Computed values

* Ca$_2$MgMn$_2$O$_8$·2H$_2$O in P$\bar{1}$: r2SCAN+U m$_h$* (20° from a*) 11 m0, hole effective mass at 14° from the b axis 17 m0, hole mass 12° off the ab-plane normal 41 m0
* MnKPO$_3$F$_3$ in P2$_1$/c: r2SCAN+U hole mass 2° off the a-axis 1.4 m0, hole mass 2° off the ab-plane normal 3.3 m0, hole effective mass along the b axis 40 m0
* C$_{12}$H$_{26}$Cl$_2$N$_6$O$_{12}$Pd in P$\bar{1}$: r2SCAN+rVV10 hole effective mass at 4° from the b axis 20 m0, hole mass 17° off the a-axis 29 m0
* In$_2$O$_5$P in P$\bar{1}$: r²SCAN hole effective mass at 32° from the b axis 2.2 m0, hole mass 36° off the a-axis 4.1 m0, hole mass 11° off the ab-plane normal 7.2 m0
* AgSeO4 in C2/c, No. 15: r²SCAN m$_h$* (2° from c) 1.5 m0, m$_h$* (2° from a*) 2.8 m0, hole effective mass along the b axis 5.2 m0
* K$_3$VO$_8$C in Cm: r²SCAN m$_h$* (8° from c) 20 m0, hole effective mass along the b axis 41 m0
* Sr$_2$BrClF$_2$ in P4mm: r²SCAN m$_h$ (∥ ab) 4.3 m0, m$_h$* (∥ c) 16 m0
* Be$_2$Zn$_2$K$_2$Si$_3$O$_{11}$ in Imma: r²SCAN hole effective mass along the b axis 6.9 m0, hole effective mass along a 8.8 m0